We ran SCAN on chalcopyrite CdSiP2 and found that its unit cell volume (16 atoms) is 336.6 Å³.
We ran PET-MAD-S 1.6 (machine-learned potential) on chalcopyrite AgInS2 (I-42d) and found that its unit cell volume is 393.9 Å³ and its number of atoms in the cell is 16.
We ran r2SCAN on intermetallic Ti2Pd2Au (Cmcm) and found that its conventional cell volume (20 atoms) is 318.2 Å³.
We ran r2SCAN on hafnium cobalt silicide (Hf4Co4Si7) (I4/mmm) and found that its unit-cell volume (60 atoms) is 816.6 Å³.
When zirconium oxide (ZrO2) (Pbcn) is calculated with PBEsol, the unit cell volume (12 atoms) is 146.9 Å³ and the volume per atom is 12.24 Å³.
We ran PBEsol on ZrNbF6 (Fm-3m) and found that its conventional cell volume (32 atoms) is 565.1 Å³ and its volume per atom is 17.66 Å³.
We ran r2SCAN on Mg4ZnO5 (I4/m) and found that its unit cell volume is 186.8 Å³ and its number of atoms in the cell is 20.
We ran PBEsol on beryllium magnesium selenide (Be2Mg3Se5) (R3m) and found that its unit cell volume (hexagonal axes, Z = 3) is 666.2 Å³.
We ran r2SCAN on LiMgIn5 (P4/mmm) and found that its conventional cell volume is 166.9 Å³ and its number of formula units Z is 1.
We ran r2SCAN on Zn4S3Te (Cm) and found that its unit cell volume is 346.5 Å³ and its number of formula units Z is 2.
When In3AlP2Sb2 (Pmm2) is calculated with r2SCAN, the unit cell volume (8 atoms) is 229.6 Å³.
When hexagonal GeSb2Te4 (R-3m) is calculated with rVV10, the unit cell volume (hexagonal axes) is 683.5 Å³ and the number of formula units Z is 3.
When scandium rhenium oxide (Sc3ReO) (C2/m) is calculated with r2SCAN, the unit cell volume is 324.2 Å³ and the number of atoms in the cell is 20.
We ran SCAN on YRh2 (Fd-3m) and found that its volume of the unit cell (24 atoms) is 416.4 Å³.
We ran r2SCAN on α-Ti3AlC2 and found that its unit-cell volume is 152.0 Å³ and its number of formula units Z is 2.
We ran r²SCAN+U+rVV10 on cesium potassium manganese bromide (Cs3KMn2Br9) (P-3m1) and found that its volume of the unit cell is 505.1 Å³ and its number of atoms in the cell is 15.
We ran PBEsol on InAl6P7 (R3m) and found that its conventional cell volume (hexagonal axes, 42 atoms) is 887.2 Å³ and its volume per atom is 21.12 Å³.
We ran PET-OMat-S+D3(BJ) (machine-learned potential) on Sn2AsPCl2 (Pm) and found that its unit cell volume is 175.0 Å³, its number of atoms in the cell is 6 and its volume per atom is 29.16 Å³.
When α-quartz SiO2 is calculated with HSE06, the volume of the conventional unit cell (Z = 3) is 118.0 Å³.
We ran r²SCAN+U+rVV10 on CsCrI3 (Pbcn) and found that its cell volume V is 782.8 Å³ and its number of atoms in the cell is 20.
We ran PBE on cubic Rb2TeBr6 and found that its unit cell volume is 1369 Å³ and its number of formula units Z is 4.
When AgCuZnSiTe4 (I-4) is calculated with r2SCAN, the unit cell volume (16 atoms) is 451.4 Å³.
We ran r²SCAN+D3(BJ)+SOC on HfSnS2Te2 (P3m1) and found that its volume of the conventional unit cell is 163.1 Å³ and its number of formula units Z is 1.
We ran PBEsol on intermetallic AlYCu2 (Fm-3m) and found that its conventional cell volume is 259.7 Å³ and its number of atoms in the cell is 16.